formula & symmetry & theory & volume [Å³/atom] \\
\hline
TiAlSi & Cmcm & r2SCAN & 14.8 \\
SrMgZn4P4 & P21/m & r2SCAN & 18.9 \\